Formula	Space group	Theory	Volume of the unit cell (28 atoms) [Å³]
VTiLiO4	C2/m, no. 12	r2SCAN+U	305.2